Simulation summary

| Compound | Symmetry | Method | Result |
|---|---|---|---|
| cubic V4GeTe8 | No. 216 | DFT-PBEsol | elastic stiffness coefficient c44 36.63 GPa; largest local spin magnetic moment μ_spin 1.078 μB; Voigt-Reuss-Hill Poisson ratio ν_VRH 0.248; polycrystalline longitudinal elastic wave velocity vl 3.896 km/s; transverse sound velocity vt of the polycrystalline aggregate 2.256 km/s; Debye characteristic temperature from elastic data 257.5 K |
| tetragonal Ba4Cd | No. 87 | PET-OMat-S (machine-learned potential) | elastic stiffness coefficient c44 7.57 GPa; Voigt-Reuss-Hill Poisson ratio ν_VRH 0.258; polycrystalline longitudinal elastic wave velocity vl 2.182 km/s; transverse sound velocity vt of the polycrystalline aggregate 1.247 km/s; Debye characteristic temperature from elastic data 109.5 K |
| tetragonal Mg3Au2In | No. 123 | PET-MAD-S 1.6 (machine-learned potential) | elastic stiffness coefficient c44 27.46 GPa; Voigt-Reuss-Hill Poisson ratio ν_VRH 0.368; polycrystalline longitudinal elastic wave velocity vl 3.241 km/s; transverse sound velocity vt of the polycrystalline aggregate 1.482 km/s; Debye characteristic temperature from elastic data 185.6 K |
| tetragonal YRhGe3 | No. 107 | PET-MAD-S 1.6 (machine-learned potential) | elastic stiffness coefficient c44 29.78 GPa; Voigt-Reuss-Hill Poisson ratio ν_VRH 0.367; polycrystalline longitudinal elastic wave velocity vl 4.359 km/s; transverse sound velocity vt of the polycrystalline aggregate 1.998 km/s; Debye characteristic temperature from elastic data 251.9 K |
| rhombohedral Ga2SnGeSe2 | No. 160 | r²SCAN+rVV10 | elastic stiffness coefficient c44 12.86 GPa; Voigt-Reuss-Hill Poisson ratio ν_VRH 0.263 |
| trigonal Co3PtNi2 | No. 156 | EAM (force field) | elastic stiffness coefficient c44 57.15 GPa; Voigt-Reuss-Hill Poisson ratio ν_VRH 0.344; polycrystalline longitudinal elastic wave velocity vl 4.734 km/s; transverse sound velocity vt of the polycrystalline aggregate 2.310 km/s; Debye characteristic temperature from elastic data 340.0 K |
| tetragonal Ni6AlTe2 | No. 107 | PET-OMat-S (machine-learned potential) | elastic stiffness coefficient c44 56.66 GPa; Voigt-Reuss-Hill Poisson ratio ν_VRH 0.321; polycrystalline longitudinal elastic wave velocity vl 4.727 km/s; transverse sound velocity vt of the polycrystalline aggregate 2.427 km/s; Debye characteristic temperature from elastic data 331.2 K |
| trigonal In5AlN3P3 | No. 156 | PET-OMat-S (machine-learned potential) | elastic stiffness coefficient c44 30.64 GPa; Voigt-Reuss-Hill Poisson ratio ν_VRH 0.303; empirical-model Hv 5.595 GPa; polycrystalline longitudinal elastic wave velocity vl 5.073 km/s; transverse sound velocity vt of the polycrystalline aggregate 2.697 km/s; Debye characteristic temperature from elastic data 330.6 K |
| rhombohedral Sc4NiPd2Zn | No. 166 | MACE-MPA-0 (machine-learned potential) | elastic stiffness coefficient c44 33.19 GPa; Voigt-Reuss-Hill Poisson ratio ν_VRH 0.324; polycrystalline longitudinal elastic wave velocity vl 4.749 km/s; transverse sound velocity vt of the polycrystalline aggregate 2.421 km/s; Debye characteristic temperature from elastic data 309.6 K |